Computed values

S1 Se1 (#19) by r2SCAN+rVV10 → K0 13 GPa
Hf1 In1 Zr2 (#123) by r2SCAN → K0 103 GPa
Cu2 Te3 Ti1 (#12) by r2SCAN+rVV10 → K0 51 GPa
Ca2 O2 Pb1 Sn1 Sr4 (#123) by r2SCAN → K0 51 GPa
BaMg3Ag (P21/m) by r2SCAN → K0 30 GPa
Bi3 In1 Te6 (#160) by r2SCAN+rVV10 → K0 30 GPa
DyRuBeB (P212121) by r2SCAN → K0 159 GPa
Au2 Ca1 Ga2 Zn1 (#164) by r2SCAN → K0 78 GPa
Al1 Li1 O2 (#122) by r2SCAN → K0 103 GPa
Cr2 Mn1 Te4 (#227) by r2SCAN+rVV10 → K0 58 GPa
C1 Cd1 Sc2 Sn1 (#123) by r2SCAN → K0 98 GPa
Fe4 Sb1 Zr1 (#216) by r2SCAN → K0 152 GPa
Ag1 Ba1 Br6 (#166) by r2SCAN → K0 21 GPa
NaLiAl2Te4 (I-4) by r2SCAN+rVV10 → K0 29 GPa
Ga4 In5 (#12) by r2SCAN → K0 46 GPa
Ba1 Co3 O14 P4 (#14) by r2SCAN+U → K0 92 GPa